Calculated properties

r2SCAN on a learned potential's paths run on La2NiGa10 (space group I4/mmm, #139), Ga vacancy migration, path: the easiest that leads in all three directions finished: migration barrier in all three directions = 0.99 eV
r2SCAN on a learned potential's paths run on ordered ScSb0.5As0.5 (space group P63/mmc, #194), Sc_i migration, path: the easiest that leads in all three directions finished: migration barrier in all three directions = 2.64 eV
r2SCAN on a learned potential's paths run on Mg2Rh5GeB2 (space group P4/mbm), Rh migration by the interstitial mechanism, path: the easiest that leads in all three directions finished: migration barrier in all three directions = 1.77 eV
r2SCAN+rVV10 on a learned potential's paths run on ordered ZnTe0.25Se0.75 (space group R3m, #160), Zn vacancy migration, ion charge: 2, path: the easiest that leads in all three directions finished: migration barrier in all three directions = 1.33 eV